DFT results

Q: What does r2SCAN give for Ge1 Li2 Ni4 Si1 in #123?
A: The E$_{form}$ is -0.4 eV atom⁻¹.